Computed values

Crystal & Space group & Functional & Result \\
\hline
Tl3SbO7 & Cmcm & r2SCAN & theoretical Eg^SOC 0.00 eV \\
CuPdSe & C2/m & r2SCAN & shear modulus 24.1 GPa; E-modulus 66.8 GPa; ν 0.39; density 8.45 g cm⁻³; incompressibility K 94.8 GPa; AU 1.5 \\
(1 0 0)-oriented GdAl4 surface & Imma & r2SCAN & surface formation energy 1.2 J m-2 \\
Sc3MgPd4 & I4/mmm & r2SCAN & free-carrier plasma energy without interband screening 5.73 eV; energy of the lowest-lying plasmon 10.29 eV; localised surface plasmon Q factor (−ε1/ε2) for 633 nm light 1.1; solar absorptance at zero transmittance 33 %; daylight transmittance of a 10 nm film 54 %; width of the hyperbolic region 0.00 eV \\